Simulation summary

Au2 Ba3 (R3̄m) by r2SCAN+rVV10 -> ⟨V_Bader⟩(Ba) 42.0 Å^3, ⟨V_Bader⟩(Au) 44.7 Å^3
Nb2 O7 Sr2 (P1̄) by G0W0 with spin-orbit coupling -> calculated E_gap 5.63 eV; vs experiment: Nb2 O7 Sr2 (layered perovskite, Cmc21): band gap = 3.9 eV
Ba3CaSb2O9 (P-3m1) by r2SCAN -> number of 5p electrons per barium atom in filled states 5.9, occupied Ba 5p band center relative to the valence band maximum -10.52 eV, number of 5s electrons per antimony atom in filled states 0.7, occupied Sb 5s band center relative to the valence band maximum -7.67 eV, number of 5p electrons per antimony atom in filled states 1.1, occupied Sb 5p band center relative to the valence band maximum -4.22 eV
SrGa2Sn (Pnma) by r2SCAN -> hyperbolic bandwidth 0.05 eV, mean imaginary part of the interband dielectric function from 800 to 2500 nm 35
Ba2 O8 Si3 (P2₁), Baᵢ defect by r2SCAN with HSE06 band edges (remark: further charges may be stable) -> transition level ε(+2/0) measured from the VBM 4.76 eV, transition level ε(+2/0) measured down from the CBM 1.53 eV
B1 MgO (100) on top of orthorhombic BaZnF₄ (010) by r2SCAN+rVV10 with HSE06 band edges -> valence-band offset (MgO minus BaZnF₄) 3.18 eV, conduction-band offset (MgO minus BaZnF₄) 2.71 eV
Ca16Mg3Sn13 (Amm2) by r2SCAN -> distance between nearest magnesium atoms 3.00 Å, shortest Mg–Sn bond length 3.01 Å, distance between nearest tin atoms 3.01 Å, shortest Ca–Sn bond length 3.20 Å
Cd1 Pb1 Se1 Sn2 Te3 (Pmmm) by PET-MAD-S 1.6 (machine-learned potential) -> formation energy per atom -0.40 eV/atom
B2 Bi1 K1 O6 (R3̄) by HSE06 -> calculated smallest direct gap 4.005 eV, VRH shear modulus G 31.46 GPa, E_VRH 79.32 GPa, second-order elastic constant C11 155.3 GPa, second-order elastic constant C12 35.94 GPa, second-order elastic constant C13 31.28 GPa
Na1 O6 Sb1 Sr3 (R3̄c) by r2SCAN -> single-axis rms displacement u_rms (Na, 0 K) 0.060 Å, single-axis rms displacement u_rms (Sr, 0 K) 0.039 Å, single-axis rms displacement u_rms (Sb, 0 K) 0.029 Å, single-axis rms displacement u_rms (O, 0 K) 0.058 Å
Cu2 Ir1 Mg4 (R3̄m) by r2SCAN+SOC -> N(E) within ~0.2 eV of E_F 0.427 states/eV per atom
LaYAgZn (F-43m) by HSE06 -> lowest Γ-point phonon frequency excluding acoustic modes (imaginary reported as negative) 73.16 cm-1